Calculated properties

| formula | space group | theory | lowest optical phonon at the zone centre (negative if imaginary) [cm⁻¹] |
|---|---|---|---|
| Ba2HFI2 | P-4m2 | vdW-DF2 | 61.62 |